Calculations on Cu₂K₃HP₄O₁₄ [P-1] with r2SCAN+U yield a net magnetic moment μ of 0.0 Bohr magnetons per atom.
With HSE06 with spin–orbit coupling, we obtain for mobile electrons in CuLaBaSeS₂ [Cmcm] a maximum S²σ/τ at room temperature of 3.7 ×10¹⁰ W/(m K² s), a maximum S²σ/τ at 600 K of 10 ×10¹⁰ W/(m K² s) and a maximum S²σ/τ at 900 K of 18 ×10¹⁰ W/(m K² s).